HSE06 hybrid DFT run on In27As26N (P1) finished: volume of the unit cell (54 atoms) = 1502 Å³
r2SCAN meta-GGA run on orthorhombic Nb2Pd3Se8 (Pbam) finished: cell volume V (26 atoms) = 609.4 Å³, volume per atom = 23.44 Å³
MACE-MPA-0 (machine-learned potential) run on KBiHf2O6 (I-42m) finished: unit cell volume = 275.6 Å³, number of atoms in the cell = 20
PET-MAD-S 1.6 (machine-learned potential) run on GaAl3BSb5 (R3m) finished: unit cell volume (hexagonal axes) = 813.2 Å³, number of atoms in the cell = 30